LiNpCl₅ (C2/c, no. 15) by r2SCAN+rVV10 -> total magnetic moment 3.00 μB/formula unit
GaNiO3 (R-3) by PBEsol (remark: not the ground state) -> total magnetic moment 0.00 μB/formula unit
Y6C3Te2 (C2/m) by r²SCAN -> total magnetic moment 1.25 μB/formula unit
Cs₂KOsO₆ (P4̄2₁m, no. 113) by r²SCAN (remark: the magnetic order is undecided) -> total magnetic moment 1.0 μB/formula unit
TmPtGa (Pnma) by r²SCAN (remark: 4f moments left out) -> total magnetic moment 0.00 μB/formula unit
Ba₃Zr₂O₇ (I4/mmm, no. 139) by HSE06 -> total magnetic moment 0.00 μB/formula unit
Hf₅Mn₄Fe (P4/mmm, no. 123) by r²SCAN (remark: other calculations of this phase find no net moment) -> total magnetic moment 9.90 μB/formula unit
Nb4VS4 (C2/m) by PBEsol -> total magnetic moment 0.00 μB/formula unit
La₃CoSiS₇ (P6₃, no. 173) by r²SCAN -> total magnetic moment 0.00 μB/formula unit
Bi3O4F2 (P42/mnm) by r2SCAN+rVV10 -> total magnetic moment 0.00 μB/formula unit
FeTh₂S₅ (C2/c, no. 15) by r²SCAN -> total magnetic moment 0.00 μB/formula unit
Ba2Mg2Bi2O (I4/mmm) by r2SCAN+rVV10 -> total magnetic moment 0.00 μB/formula unit
Nb₅Fe₃ (R3̄m, no. 166) by r²SCAN -> total magnetic moment 0.00 μB/formula unit
RhCo6Al (P-6m2) by LDA (remark: another spin order may be lower) -> total magnetic moment 8.45 μB/formula unit
Mn2CoFe3 (Cmmm) by PBEsol (remark: another spin order may be lower) -> total magnetic moment 0.86 μB/formula unit
Li2HgOBr2 (Cmc21) by r2SCAN+rVV10 -> total magnetic moment 0.00 μB/formula unit
MgCdZn2S4 (I-42m) by r2SCANh -> total magnetic moment 0.00 μB/formula unit
Li₃MgNi₄O₈ (P2/m, no. 10) by r²SCAN (remark: the magnetic order is undecided) -> total magnetic moment 5.00 μB/formula unit
RbAgHfTe₃ (P2₁/m, no. 11) by PBE -> total magnetic moment 0.00 μB/formula unit
tetragonal CsAuCl3 (I4/mmm) by PBE -> total magnetic moment 0.00 μB/formula unit
Ca2VCo2Ge5 (Ibam) by r²SCAN -> total magnetic moment 0.00 μB/formula unit
OsTcI₄Cl₂ (C2/m, no. 12) by r2SCAN+rVV10 -> total magnetic moment 0.00 μB/formula unit
Cr₅Si₃ (I4/mcm, no. 140) by vdW-DF2 -> total magnetic moment 0.00 μB/formula unit
CaNi₅Pt₄₂ (P3̄m1, no. 164) by r²SCAN -> total magnetic moment 15.92 μB/formula unit
CaAs₉ (R3̄m, no. 166) by r²SCAN -> total magnetic moment 0.00 μB/formula unit
manganese(II) phosphate (R3̄m, no. 166) by r2SCAN+U -> total magnetic moment 0.00 μB/formula unit
PdCrTe₂ (P3̄m1, no. 164) by r²SCAN -> total magnetic moment 0.00 μB/formula unit
CaPr₂Y₂Zn₃ (P4/mmm, no. 123) by r²SCAN (remark: 4f moments left out; the magnetic order is undecided) -> total magnetic moment 0.6 μB/formula unit
K₄Mn₃F₁₂ (I4₁/amd, no. 141) by r2SCAN+U -> total magnetic moment 0.00 μB/formula unit
TiVO₄ (Cmmm, no. 65) by LDA -> total magnetic moment 0.99 μB/formula unit
Ti₂NbBi (P4/mmm, no. 123) by PBEsol -> total magnetic moment 0.00 μB/formula unit
Ba₂Te₃ (P1̄, no. 2) by r²SCAN -> total magnetic moment 0.00 μB/formula unit